When praseodymium manganese oxide (PrMnO4) (P2_1/c, #14) is calculated with r2SCAN (remark: 4f moments left out; the magnetic order is undecided), the total magnetic moment is 2.00 μB per formula unit. When MoNi (Pmma) is calculated with r2SCAN, the total magnetic moment is 0.00 μB per formula unit. When cesium molybdenum technetium oxide (CsMoTcO7) (Pma2, #28) is calculated with r²SCAN+U+rVV10, the total magnetic moment is 0.00 μB per formula unit. When CeNiSiH2 (P6_3/mmc, #194) is calculated with r2SCAN, the total magnetic moment is 0.00 μB per formula unit.